Co2Te2ClBr (space group Pmm2, no. 25), 2D sheet, 1L; rVV10; cleavage energy E_cl 0.4 J/m^2
Mg14ZnNiO16 (space group P4/mmm); r2SCAN+U; electron effective mass m_e* along the c direction 47 m_0